Simulation summary

r2SCAN run on YTeO4F (C2/m, No. 12) (remark: without LO-TO splitting) finished: highest-frequency Γ mode without LO–TO splitting = 873 cm-1
r2SCAN + spin-orbit coupling run on Li2Nb4O11 (lithium niobium oxide) (C2/m, No. 12), mobile holes (h⁺) (remark: The holes are so heavy that they may hop rather than move in bands, which the calculation assumes) finished: thermoelectric power (TEP) at 300 K with doping of 1e+18 per cubic centimetre = 761 μV K⁻¹, thermoelectric power (TEP) at 300 K with doping of 1e+19 per cubic centimetre = 563 μV K⁻¹, thermoelectric power (TEP) at 300 K with doping of 1e+20 per cubic centimetre = 365 μV K⁻¹, thermoelectric power (TEP) at 300 K with doping of 1e+21 per cubic centimetre = 171 μV K⁻¹
r2SCAN run on Ag-Au-Sn compound AgAu4Sn (C2/m, No. 12) finished: modulus of rigidity (G) = 11.9 GPa, Young's modulus = 34.3 GPa, ν = 0.45, D_calc = 15.2 g/cc, bulk modulus = 105 GPa, elastic anisotropy (universal index) = 4.9
r2SCAN+rVV10 with HSE06 band edges run on alpha-zirconium diiodide (P21/m, No. 11), Vac_I defect, 2e site (0.1, 0.25, 0.11) finished: unpaired electron number in the q = 0 state = 1
r2SCAN run on YCuOSe (P4/nmm) finished: occupation n_4p per Se atom = 4.9, barycentre of the filled part of the Se 4p band referenced to the valence band edge Ev = -3.67 eV
HSE06 run on Cs2PdF3Cl (Amm2, No. 38) finished: E_form = -2.13 eV per atom
PBEsol+D3(BJ) run on AsS2 (C2/m, No. 12) finished: wavenumber of the lowest-lying optical phonon at the Brillouin zone centre (negative if imaginary) = -28.67 cm-1
r2SCAN run on Ca2SeH2 (P-3m1) finished: E_form = -1.28 eV per atom
r2SCAN run on Ta12MoO33 (C2) finished: elastic constant C46 = 2.2 GPa
HSE06 run on Ba3InS4Cl (I4/mcm, No. 140) finished: calculated maximum bandgap in the neighbourhood of the Fermi energy = 3.808 eV, calculated E_gap (HOMO-LUMO) = 3.808 eV
PBEsol run on ordered Sr3Al2As2.5P1.5 (P1, No. 1) finished: bulk modulus = 51 GPa
r2SCAN+U run on Fe2F5 (C2/c) finished: cell volume per atom = 13.2 Å3/atom
r2SCAN run on TiMnAl2 (Cmcm) finished: cell volume per atom = 15.7 Å3/atom
rev-vdW-DF2 run on ZrMo2N3 (zirconium molybdenum nitride) (R32, No. 155) finished: average DOS within approximately ±0.4 eV of the Fermi level = 0.478 states/eV per atom
HSE06 + spin-orbit coupling run on BaTe3O8 (C2/c, No. 15), conduction-band electrons finished: peak τ-scaled power factor σS²/τ at 300 K = 14 ×10¹⁰ W/(m K² s), peak τ-scaled power factor σS²/τ at 600 K = 29 ×10¹⁰ W/(m K² s), peak τ-scaled power factor σS²/τ at 900 K = 39 ×10¹⁰ W/(m K² s)
r2SCAN+rVV10 run on lanthanum(III) telluride (R-3c, No. 167) finished: Vzz at the La nucleus = 0.94 ×10²¹ V/m², EFG asymmetry parameter η at the La site = 0.00, magnitude of e²qQ/h at the La site = 4.70 MHz, highest NQR transition frequency for La = 1.01 MHz, Vzz at the Te nucleus = -5.32 ×10²¹ V/m², EFG asymmetry parameter η at the Te site = 0.03
r2SCAN run on EuMn2P2 (europium manganese phosphide) (P-3m1, No. 164) finished: real permittivity ε′ at 633 nm = 8.1, imaginary part of the relative permittivity at 633 nm = 8.6
r2SCAN+rVV10 run on beta-K2SO4-type cesium tetrachlorozincate finished: E_hull = 0.0 meV per atom, atomisation energy per atom = 3.26 eV per atom, D_calc = 3.50 g/cc; vs experiment: density = 3.329 g/cm³ (pycnometry)
r2SCAN run on CuAlSnSe4 (copper aluminum tin selenide) (I-4, No. 82) (remark: signs depend on the cell's orientation) finished: d14 coefficient for second-harmonic generation = 79.6 pm/V, d31 coefficient for second-harmonic generation = 22.9 pm/V
r2SCAN run on gallium arsenate (C2221, No. 20) finished: electronic dielectric constant = 2.75, ionic dielectric constant = 2.55, optical refractive index = 1.66, birefringence magnitude = 0.006, reflectance R (hν < Eg) = 0.061, electronic part of the polarisability (αel) = 7.82 Å³ per formula unit
r2SCAN+U run on Gd2NiO4 (gadolinium nickel oxide) (I4/mmm, No. 139) finished: maximum local magnetic moment = 6.83 μB, saturation magnetization = 0.00 T, lowest energy among non-FM spin configurations, referenced to FM = -58 meV per magnetic atom
r2SCAN run on NiPd2As4 (nickel palladium arsenide) (C2/m, No. 12) finished: perceptual lightness L* = 83, CIELAB a* (+ red, − green) = 1, CIELAB b* = 4, C* = 4
GW (G0W0@PBE) run on GeTiO3 (Pm-3m, No. 221) (remark: doubtful: the step to a band edge, which was taken from another method's bands, may not hold here) finished: strong-absorption edge at α = 10 × 10⁴ cm⁻¹ = 3.870 eV, optical reflectivity at a wavelength of 589 nm = 24.23 %, n(589 nm) = 2.939, n(193 nm) = 2.355, imaginary part of the refractive index at 193 nm = 2.433
r2SCAN+rVV10 run on Ba7AgBi2O2 (barium silver bismuth oxide) (I4/mmm, No. 139) (remark: metallic, and in good metals electrons carry most of the heat) finished: B/G = 1.89, P-wave velocity VP = 3.14 km/s, vt = 1.75 km/s, average speed of sound = 1.95 km/s, Debye temperature θD = 178 K, glass limit of κ_lat = 0.35 W/m-K
r2SCAN run on FeIrAl2 (Fm-3m) finished: magnitude of ms(Fe) with SOC = 1.19 μB
r2SCAN+D3(BJ) run on TaW2S6 (tantalum tungsten sulfide) (Cm, No. 8), free-standing 2D crystal, layer count 1 finished: cleavage energy Ecl = 0.49 J/m²
r2SCAN run on Yb-Ir-In compound YbIrIn5 (P4/mmm, No. 123) finished: elastic constant C11 = 139 GPa, elastic constant C12 = 36.0 GPa, elastic constant C13 = 52.5 GPa, elastic constant C33 = 112 GPa, elastic constant C44 = 41.3 GPa, elastic constant C66 = 31.8 GPa
r2SCAN run on SrRu3O9 (P21/m), at 600 K finished: lattice thermal conductivity along the a axis = 2.8 W/m-K, LTC along the b-axis = 5.0 W/m-K, κL along c = 2.8 W/m-K
r2SCAN run on ordered BaHf0.5Ti0.5N2 (P4mm, No. 99) finished: calculated aV (lowest direct gap) = 1.07 eV, bulk modulus = 107 GPa
r2SCAN+rVV10 run on BaNd2S4 (barium neodymium sulfide) (I-42d, No. 122), (211) slab finished: specific surface energy = 0.88 J/m²
HSE06 run on ordered Mg0.25Cd0.75S0.75Se0.25 (Pmmm, No. 47), under biaxial strain of +1.5% in the (100) plane finished: unit-cell edge length a = 3.820 Å, lattice constant b = 5.543 Å, c-axis lattice parameter = 7.843 Å, D_calc = 5.367 g/cc, average nearest-neighbor distance ⟨dNN⟩ = 2.717 Å, minimum first-shell coordination distance d_min of S = 2.699 Å
r2SCAN+rVV10 shifted to the HSE06 gap run on BaAu2Te2S6 (P-1, No. 2) finished: calculated absorption onset energy minus bandgap = 0.16 eV, energy at which direct absorption first reaches 10 per micrometre = 2.84 eV, direct absorption coefficient at 589 nm = 0.00 per μm, ideal solar conversion efficiency of a 0.5 micron thick PV cell without phonon-assisted absorption = 7.7 %